First-principles data

| crystal | symmetry | method | DOS at EF [per eV per atom] |
|---|---|---|---|
| ReUB3 | P63/mmc | DFT (r2SCAN) | 0.47 |
| IrAg3Br7 | Cm | r2SCAN+rVV10 | 0.31 |
| Ag2BaLi4 | P42/mnm | DFT (r2SCAN) | 0.56 |
| In7HfMg4 | P-3m1 | DFT (r2SCAN) | 0.46 |